Task: estimate the PBEsol against the same mixture relaxed again result for Al6Be2O18RbScV2 in R-3m, No. 166 (compare: mixture).
Answer: E(compound) − E(competing-phase mixture) in PBEsol 47 meV per atom